DFT results

Compound	Space group	System	Theory	Remark	Result
Al$_4$Pd$_2$RuLa	R$\bar{3}$m	-	r2SCAN	metallic, and in good metals electrons carry most of the heat	Pugh's ductility index (B/G) 1.69; longitudinal sound velocity 5.35 km/s; transverse elastic wave velocity v$_t$ 3.08 km/s; Debye velocity 3.42 km/s; θ$_{Debye}$ 389 K; minimum lattice thermal conductivity κ$_{min}$ 0.94 W/(m·K)
monoclinic samarium metaborate	C2/c, monoclinic	at a temperature of 300 K	r2SCAN	-	cubic-to-harmonic force ratio in percent at classical thermal displacements 13; Γ$_{4ph}$ as a percentage of Γ$_{total}$ for heat-carrying phonons 13; percentage of κ$_{lat}$ carried by phonon coherences 9
MgCsH$_3$	R$\bar{3}$m	H self-interstitial	r²SCAN with HSE06 band edges	-	(0/+1) CTL above the VBM 2.62 eV; (0/+1) CTL below the CBM 1.06 eV
Zn$_3$CoMg$_2$	R$\bar{3}$m	-	HSE06	-	DOS within ~0.2 eV of E$_F$ 0.429 states/eV per atom; polycrystalline shear modulus in the Voigt-Reuss-Hill approximation 53.83 GPa; E$_{VRH}$ 134.1 GPa; elastic tensor component C$_{11}$ 151.6 GPa; elastic tensor component C$_{12}$ 58.86 GPa; elastic tensor component C$_{13}$ 45.56 GPa